Within r²SCAN+rVV10, K2Tl2S3 [C2/m, #12] is found to have an electron effective mass m* of 0.69 m₀.